Computed values

When Rb2BaHgF8 (P2/m) is calculated with r²SCAN, the energy above hull is 81 meV/atom, the cohesive energy is 3.39 eV/atom, the density is 4.81 g/cm³ and the formation energy with spin-orbit coupling is -2.482 eV/atom.
When CaLaAuSe3 (Cmcm) is calculated with r2SCAN+rVV10, the energy above hull is 129 meV/atom, the cohesive energy is 4.73 eV/atom, the density is 6.62 g/cm³ and the formation energy with spin-orbit coupling is -1.670 eV/atom.
When Ac(OH)3 (P6_3/m) is calculated with r²SCAN, the energy above hull is 0.0 meV/atom, the cohesive energy is 4.82 eV/atom, the density is 5.86 g/cm³ and the formation energy with spin-orbit coupling is -2.091 eV/atom.
We ran r²SCAN on Li2Bi(CO3)(PO4) (P2_1) and found that its energy above hull is 41 meV/atom, its cohesive energy is 5.04 eV/atom, its density is 4.22 g/cm³ and its formation energy with spin-orbit coupling is -1.970 eV/atom.
When Sr2AgSbO6 (P2_1/c) is calculated with r²SCAN, the energy above hull is 46 meV/atom, the cohesive energy is 4.54 eV/atom, the density is 5.88 g/cm³ and the formation energy with spin-orbit coupling is -1.934 eV/atom.
When RbCuPuCl5 (C2/c) is calculated with r2SCAN+rVV10, the energy above hull is 75 meV/atom, the cohesive energy is 3.85 eV/atom, the density is 4.02 g/cm³ and the formation energy with spin-orbit coupling is -1.931 eV/atom.
We ran r2SCAN+rVV10 on CsBa2YCl8 (P2/m) and found that its energy above hull is 90 meV/atom, its cohesive energy is 4.43 eV/atom and its density is 3.37 g/cm³.
We ran r2SCAN+rVV10 on KNaSe (Pnma) and found that its energy above hull is 0.0 meV/atom, its cohesive energy is 2.90 eV/atom and its density is 2.85 g/cm³.
When FrPO2N2H4 (P4_32_12) is calculated with r²SCAN, the energy above hull is 0.0 meV/atom, the density is 4.16 g/cm³ and the formation energy with spin-orbit coupling is -1.135 eV/atom.
We ran r2SCAN+U on AgNiF4 (P2_1/c) and found that its energy above hull is 23 meV/atom and its density is 5.35 g/cm³.
When Cs3Mn3V4O16 (P-1) is calculated with r2SCAN+U, the energy above hull is 0.0 meV/atom and the density is 3.89 g/cm³.
When La(SeO3)Cl (Pnma) is calculated with r²SCAN, the energy above hull is 0.0 meV/atom, the cohesive energy is 4.93 eV/atom and the density is 3.94 g/cm³.
We ran r2SCAN+U on GdBiCr2O8 (Imm2) and found that its energy above hull is 44 meV/atom, its density is 5.94 g/cm³ and its formation energy with spin-orbit coupling is -2.141 eV/atom.
We ran r2SCAN+U on Ba2PuZrO6 (Fm-3m) and found that its energy above hull is 24 meV/atom and its density is 7.32 g/cm³.
When Cs3Al2Bi3 (P21/m) is calculated with r2SCAN+rVV10, the energy above hull is 0.0 meV/atom, the cohesive energy is 2.63 eV/atom, the density is 5.71 g/cm³ and the formation energy with spin-orbit coupling is -0.422 eV/atom.
We ran r2SCAN+rVV10 on Cs3NpCl6 (C2/m) and found that its energy above hull is 47 meV/atom, its cohesive energy is 3.92 eV/atom, its density is 3.66 g/cm³ and its formation energy with spin-orbit coupling is -2.380 eV/atom.
We ran r²SCAN on Cs4PbU3O12 (Im-3m) and found that its energy above hull is 15 meV/atom, its cohesive energy is 5.58 eV/atom, its density is 7.71 g/cm³ and its formation energy with spin-orbit coupling is -2.790 eV/atom.
We ran r2SCAN+U on RbPu3F10 (C2/m) and found that its energy above hull is 41 meV/atom and its density is 7.47 g/cm³.
We ran r2SCAN+U+rVV10 on Na2CeVCl8 (P2/m) and found that its energy above hull is 61 meV/atom and its density is 2.83 g/cm³.
We ran r2SCAN+rVV10 on RbAgAl2Cl8 (P-3) and found that its energy above hull is 0.0 meV/atom, its cohesive energy is 3.62 eV/atom and its density is 2.80 g/cm³.
We ran r2SCAN+rVV10 on Rb3Sr2PaTe6 (C2/m) and found that its energy above hull is 0.0 meV/atom, its cohesive energy is 3.88 eV/atom, its density is 4.95 g/cm³ and its formation energy with spin-orbit coupling is -1.526 eV/atom.
We ran r²SCAN on K2GeF8 (C2/m) and found that its energy above hull is 20 meV/atom, its cohesive energy is 3.59 eV/atom and its density is 2.94 g/cm³.
When Hg2GeI6 (C2/m) is calculated with r2SCAN+rVV10, the energy above hull is 35 meV/atom, the cohesive energy is 1.87 eV/atom, the density is 5.96 g/cm³ and the formation energy with spin-orbit coupling is -0.285 eV/atom.
We ran r²SCAN on AgPS2 (C2/c) and found that its energy above hull is 80 meV/atom, its cohesive energy is 3.21 eV/atom and its density is 3.78 g/cm³.